Simulation summary

According to r2SCAN meta-GGA, YAlGeO₅ (Pbam, No. 55) (T = 300 K) has an a-axis phonon thermal conductivity κph of 9.3 W/(m·K), a κ_lat (b axis) of 11 W/(m·K) and a lattice thermal conductivity along the c axis of 12 W/(m·K).
According to r2SCAN meta-GGA, KLiYF5 (P21/c) (at 300 K) has an a-axis phonon thermal conductivity κph of 2.1 W/(m·K), a κ_lat (b axis) of 1.6 W/(m·K) and a lattice thermal conductivity along the c axis of 2.2 W/(m·K).
According to r2SCAN meta-GGA, Zr₂NiRuBi₂ (I4̄2d, No. 122) (T = 600 K) has an a-axis phonon thermal conductivity κph of 5.0 W/(m·K), a κ_lat (b axis) of 5.0 W/(m·K) and a lattice thermal conductivity along the c axis of 4.7 W/(m·K).
According to r2SCAN meta-GGA, SrSnSi₃O₉ (P6̄c2, No. 188) (T = 300 K) has a lattice heat conductivity of 3.7 W/(m·K), an isotopically pure lattice thermal conductivity of 3.8 W/(m·K), a κL at 100 nm grain size of 2.6 W/(m·K), a thermal diffusivity due to phonons of 1.8 mm²/s, a CV of 2.03 MJ/(m³ K) and an anharmonic phonon line width in % of frequency (heat-capacity-weighted average) of 1.6.